1. Cd₃SiO₅ (cadmium oxyorthosilicate) (P4/nmm, No. 129), free carriers (electrons): r2SCAN + SOC S at carrier concentration 1e+18 cm⁻³ and T = 900 K -475 μV/K, S at carrier concentration 1e+19 cm⁻³ and T = 900 K -280 μV/K, S at carrier concentration 1e+20 cm⁻³ and T = 900 K -113 μV/K
2. Nb2V3Ni (R-3m): r2SCAN elastic constant C11 293 GPa, elastic constant C12 153 GPa, elastic constant C13 142 GPa, elastic constant C33 360 GPa, elastic constant C44 69.4 GPa, elastic constant C14 0.6 GPa
3. Y₃CuGeS₇ (P6₃, No. 173), Ge_Y: r2SCAN with HSE06 band edges N_unpaired (q = 0) 1, N_unpaired (q = -1) 0.00
4. RuRh₇ (Fm3̄m, No. 225): r2SCAN shortest Rh–Rh distance 2.68 Å, dNN(Ru–Rh) 2.68 Å
5. PtZn₂ (Cmcm, No. 63): r2SCAN elastic constant C11 201 GPa, elastic constant C12 126 GPa, elastic constant C13 148 GPa, elastic constant C22 206 GPa, elastic constant C23 119 GPa, elastic constant C33 217 GPa
6. HoCuSb₂ (P4/nmm, No. 129): r2SCAN temperature coefficient of resistivity at 300 K 0.35 % per K, ρ(77 K) 4.0 μΩ-cm, resistivity of a 8 nm nanowire along the most favorable of the three axes at 300 K 35 μΩ-cm, current-weighted electron mean free path at 300 K 9.7 nm, Drude scattering time τ at 300 K 9.2 fs, Wiedemann–Franz electronic thermal conductivity at 300 K 36 W/(m·K)
7. single-layer GaS in contact with Sb(011̄2): r2SCAN+rVV10 with HSE06 band edges (remark: this method failed a lab check: a barrier's change between two contacts, against spectra) Ec − EF at the interface 0.758 eV, EF − Ev at the interface 2.517 eV
8. Ca5MnCl12 (C2/m): r2SCAN+U+rVV10 formation energy from the elements -2.52 eV/atom